First-principles data

Within r2SCAN+rVV10, Ruddlesden–Popper Cl2Cs2I2Pb is found to have a conventional cell volume (14 atoms) of 600.0 Å³ and a volume per atom of 42.86 Å³.
Within DFT (r2SCAN), tetragonal Cu2MoNi (P4mm) is found to have a unit cell volume of 48.84 Å³ and a number of formula units Z of 1.
orthorhombic F (Cmce) was studied in MACE-MPA-0+D3(BJ) (machine-learned potential) (remark: doubtful: it relaxed to a cell whose proportions differ from the given one's by over 8%), where its unit-cell volume (8 atoms) equals 149.1 Å³ and its volume per atom equals 18.64 Å³.
AgNa2LaI6 (R3) was studied in SevenNet-l3i5+D3(BJ) (machine-learned potential), where its conventional cell volume (hexagonal axes) equals 1119 Å³ and its number of formula units Z equals 3.
Ru9O10 (P-1) was studied in DFT (r2SCAN), where its unit cell volume (Z = 1) equals 209.5 Å³.
Within r2SCAN+rVV10, cubic Cu4S4Ti (P-43m) is found to have a conventional cell volume of 152.6 Å³, a number of formula units Z of 1 and a volume per atom of 16.96 Å³.
Within r2SCAN+rVV10, rhombohedral I6PtSn (R3) is found to have a cell volume V (hexagonal axes) of 905.8 Å³, a number of atoms in the cell of 24 and a volume per atom of 37.74 Å³.
orthorhombic Cl5Cs3Fe (Cmcm) was studied in r2SCAN+U+rVV10, where its unit cell volume (Z = 4) equals 1105 Å³.
orthorhombic InNbO4 (Cmmm) was studied in DFT (PBEsol), where its unit cell volume equals 148.0 Å³ and its number of formula units Z equals 2.
orthorhombic Au6Hf3Ti (Amm2) was studied in PET-OMat-S (machine-learned potential), where its volume of the unit cell equals 374.4 Å³, its number of atoms in the cell equals 20 and its volume per atom equals 18.72 Å³.
Within DFT (r2SCAN), BiAlO4 (Cmmm) is found to have a cell volume V (12 atoms) of 133.9 Å³.
Within GFN1-xTB (tight binding), rhombohedral Ge3Si5 (R3m) is found to have a unit-cell volume (hexagonal axes) of 547.5 Å³ and a number of formula units Z of 3.
rock-salt GeSe was studied in revPBE, where its cell volume V equals 186.1 Å³ and its number of formula units Z equals 4.
Within DFT (PBE), cubic FeH6Sr2 (Fm-3m) is found to have a unit cell volume of 413.6 Å³, a number of formula units Z of 4 and a volume per atom of 11.49 Å³.
Within r2SCAN+rVV10, Rb2Hg3Br8 (C2/m) is found to have a unit cell volume of 941.5 Å³ and a number of atoms in the cell of 26.
rhombohedral Cd2MgSn2Te5 (R-3m) was studied in DFT (PBEsol), where its volume of the unit cell (hexagonal axes, 30 atoms) equals 850.7 Å³.